DFT results

compound  symmetry  system  theory  remark  result
orthorhombic Rb2RhH7  Fmm2  -  r2SCAN meta-GGA  -  volumetric mass density 2.83 g cm⁻³; E_hull (compound itself excluded from the hull) 5 meV/atom; E_coh 2.63 eV atom⁻¹
monoclinic K3VO3S  P21/m  -  HSE06 hybrid DFT  -  calculated minimum vertical gap between the valence and conduction bands 4.39 eV
tetragonal KCuTe  P4/nmm  -  DFT (PBEsol)  doubtful  direction-averaged optical dielectric constant 8.399; static refractive index n(0) averaged over directions 2.898
YAgS2  I41md  -  r2SCAN meta-GGA  -  electron effective mass m* 0.29 m_e
rhombohedral ordered PbS0.5Se0.5  R-3m  point defect P_S, 25% P  r2SCAN meta-GGA  -  calculated highest occupied to lowest unoccupied eigenvalue gap 0.000 eV
tetragonal GaAl2N3  I-4m2  -  DFT (PBEsol)  -  lowest optical phonon frequency at Γ (imaginary shown as negative) 210.6 1/cm; average lattice thermal conductivity at 300 K 118.5 W/mK; in-plane (⊥ c) lattice thermal conductivity at 300 K 142.0 W/mK; κl,avg (300 K, no isotope scattering) 123.9 W/mK
tetragonal Ga2AlNAs2  I-4m2  -  PET-OMAD-S+D3(BJ) (machine-learned potential)  -  formation energy -0.20 eV atom⁻¹
beta-Sn  -  +2.4% biaxial strain in the (001) plane  DFT (PBEsol)  -  ab-plane ρ × λ 7.620 10⁻¹⁶ Ω m²; ρ0λ along c 9.016 10⁻¹⁶ Ω m²; mean in-plane stress σ∥ (positive = tensile) 1.780 GPa
triclinic HfClF3  P-1  -  rev-vdW-DF2  -  magnetization M 0.00 μB/atom
hexagonal Na2LiSb  P63mc  -  GW (G0W0@PBE)  -  calculated band gap Eg 1.37 eV
orthorhombic Cs2ZnSiTe4  Imm2  -  HSE06 hybrid DFT  -  calculated minimum vertical gap between the valence and conduction bands 2.13 eV
tetragonal CaZnSb2  P4/nmm  -  r²SCAN+rVV10  -  magnetization M 0.00 μB/atom